- Ba₂CuSn₂F₁₄ in C2/c, no. 15: r²SCAN+U Ba 5p orbital occupancy per atom 6.0, normalized first moment of the occupied Ba 5p projected density of states about the VBM -9.39 eV, Cu 3d orbital occupancy per atom 9.1, normalized first moment of the occupied Cu 3d projected density of states about the VBM -2.08 eV, Sn 5s orbital occupancy per atom 0.5, normalized first moment of the occupied Sn 5s projected density of states about the VBM -6.42 eV
- Ba₄GaO in Pmn2₁, no. 31: DFT-r2SCAN magnetization M 0.19 μB per atom